formula	space group	theory	lowest zone-center optical phonon frequency (negative if imaginary) [cm⁻¹]
Be3ZnTe4	P-43m	GFN1-xTB (tight binding)	94.09
TiPtS3Te	P3m1	rVV10	24.60